DFT results

Crystal, Symmetry, System, Method, DOS within ~0.4 eV of EF [states/eV per atom]
Sc4IrCoNi2, R-3m, "Hf on the Sc site (HfSc) (8-fold site), substitution level 1/16", HISS, 0.459